PbTeI6 (R-3) by rev-vdW-DF2 → total spin moment 0.00 μB per formula unit